DFT results

We ran r2SCAN+U+rVV10 on RbAgCoBr4 [P21/m] and found that its convex hull distance ΔE_hull is 28 meV/atom and its density is 4.53 g/cm3.